{"formula": "α-ThSi2-type LaSi2", "sg": "I41/amd", "xc": "r²SCAN", "average QTAIM charge of La [e]": 1.43, "average QTAIM charge of Si [e]": -0.71}